tetragonal SnTi3O8 (space group #81) / BLYP / conventional cell volume 309.2 Å³ / number of formula units Z 1